| Formula | Symmetry | Method | Result |
|---|---|---|---|
| CaTiF6 | #148 | r²SCAN | high-frequency relative permittivity 2.11; ε_ion 4.03; refractive index 1.45; birefringence Δn 0.004; normal-incidence reflectance below the band gap 0.034; electronic polarizability volume 8.53 Å³ per formula unit |
| Ag2Mg3F8 | #12 | r²SCAN | high-frequency relative permittivity 2.20; ε_ion 3.25; refractive index 1.48; birefringence Δn 0.017; normal-incidence reflectance below the band gap 0.038; electronic polarizability volume 11.9 Å³ per formula unit |
| IrAsP | #14 | r²SCAN | high-frequency relative permittivity 16.4; ε_ion 5.63; refractive index 4.05; birefringence Δn 0.223; normal-incidence reflectance below the band gap 0.365; electronic polarizability volume 9.87 Å³ per formula unit |
| TiSnF6 | #225 | HSE | high-frequency relative permittivity 2.49; refractive index 1.58; birefringence Δn 0.000; normal-incidence reflectance below the band gap 0.050; electronic polarizability volume 12.3 Å³ per formula unit |
| RuSbAs | Pmn21 | HSE | high-frequency relative permittivity 18.0; refractive index 4.25; birefringence Δn 0.604; normal-incidence reflectance below the band gap 0.383; electronic polarizability volume 11.7 Å³ per formula unit |
| MgGa2S4 | #15 | GGA-PBE | high-frequency relative permittivity 5.60 |
| Ag2CuPO4 | P1 | HSE | high-frequency relative permittivity 4.03; refractive index 2.01; birefringence Δn 0.095; normal-incidence reflectance below the band gap 0.112; electronic polarizability volume 12.2 Å³ per formula unit |
| Ba2RuO5 | #107 | r²SCAN | high-frequency relative permittivity 4.29; ε_ion 6.83; refractive index 2.07; birefringence Δn 0.087; normal-incidence reflectance below the band gap 0.121; electronic polarizability volume 17.4 Å³ per formula unit |
| Ba2LaAlS5 | #36 | HSE | high-frequency relative permittivity 4.73; refractive index 2.18; birefringence Δn 0.085; normal-incidence reflectance below the band gap 0.137; electronic polarizability volume 32.4 Å³ per formula unit |
| CaC2O4 | Pmna | HSE | high-frequency relative permittivity 2.16; refractive index 1.47; birefringence Δn 0.129; normal-incidence reflectance below the band gap 0.036; electronic polarizability volume 7.28 Å³ per formula unit |
| Nd3BeCrS7 | #173 | r2SCAN and HSE06 | high-frequency relative permittivity 6.60; ε_ion 8.24; refractive index 2.57; birefringence Δn 0.068; normal-incidence reflectance below the band gap 0.193; electronic polarizability volume 40.0 Å³ per formula unit |
| MgCd4Te5 | #160 | r2SCAN and r2SCAN+rVV10 | high-frequency relative permittivity 6.89; ε_ion 2.81; refractive index 2.63; birefringence Δn 0.029; normal-incidence reflectance below the band gap 0.201; electronic polarizability volume 54.4 Å³ per formula unit |